Ag2ZnI4 in I-4, (102) surface; DFT-r2SCAN; surface energy 0.2 J/m²
ZnMo2O7 (zinc molybdenum oxide) in P21, No. 4; DFT-r2SCAN; bulk modulus 7 GPa
Li7W5O16 (lithium tungsten oxide) in P1, No. 1; r2SCAN+U; largest atomic moment 0.61 μB; magnetisation 0.00 T; lead of parallel spins over the best other order -15 meV per magnetic atom
Ti-Pd-Zn compound TiPdZn6 in P4/mmm, No. 123; DFT-r2SCAN; resistivity times mean free path along worst axis 29.5 ×10⁻¹⁶ Ω m²
film of Sn(100) on BaZrO3(110); r2SCAN+rVV10 (remark: this method failed a lab check: work of separation); work of separation 0.791 J/m²
MnPd2As (manganese palladium arsenide) in Fm-3m, No. 225, (100) surface, terminated by half a layer of MnAs over 2 Pd; DFT-r2SCAN; work function 4.5 eV
W(110)–PtCoO2(11−20) interface; r2SCAN+rVV10 (remark: this method failed its lab check); work of separation 3.94 J/m²; work of adhesion (at most twice the metal's surface energy) 3.94 J/m²; contact angle 90 degrees
Sr-La-Pd compound SrLa3Pd8 in P3m1, No. 156; DFT-r2SCAN; states at the Fermi level per eV per atom of its element (Sr 4d) 0.43; states at the Fermi level per eV per atom of its element (La 5d) 0.94; states at the Fermi level per eV per atom of its element (La 4f) 0.072; states at the Fermi level per eV per atom of its element (Pd 4d) 0.28
Nb-W-Mo compound Nb5W5Mo2 in C2/m, No. 12; DFT-r2SCAN; reflectance (450 nm) 56 %; reflectance (550 nm) 56 %; reflectance (633 nm) 59 %; reflectance (650 nm) 60 %
Ta2O5 (tantalum oxide) in Cm, No. 8; DFT-r2SCAN (remark: signs depend on the cell's orientation); piezoelectric strain coefficient (d31) -2.2 pC/N; piezoelectric strain coefficient (d32) 6.3 pC/N; piezoelectric strain coefficient (d33) -5.4 pC/N; piezoelectric strain coefficient (d35) -0.8 pC/N
AuAlSeS in P-1; DFT-r2SCAN; mean electronic relative permittivity 8.164; long-wavelength refractive index (mean over directions) 2.857
CoCu2In2 in P3m1; PET-OMat-S (machine-learned potential); volume 17 Å³ per atom